tetragonal H6LiN3Na2 in P4_2/m, No. 84, point defect N_i / HSE / transition level ε(+1/0) measured from the VBM: 1.41 eV / transition level ε(+1/0) measured down from the CBM: 2.58 eV / transition level ε(0/-1) measured from the VBM: 3.53 eV / transition level ε(0/-1) measured down from the CBM: 0.46 eV
monoclinic Rb2Tl3Br5 (rubidium thallium bromide) in C2/m, No. 12 / r²SCAN+rVV10 / m*_h (22° off [101]): 1.3 m0 / m*_h (2° off [10−1]): 2.7 m0 / hole effective mass along b: 3.4 m0
rhombohedral La3YS6 (lanthanum yttrium sulfide) in R-3, No. 148 / r²SCAN+rVV10 (remark: without LO-TO splitting) / highest optical phonon frequency at Γ: 330 cm-1
monoclinic Bi3CaO13P3 in P2_1/m, No. 11 / r²SCAN / hole effective mass along b: 0.85 m0 / a-axis hole mass m_h,a: 9.6 m0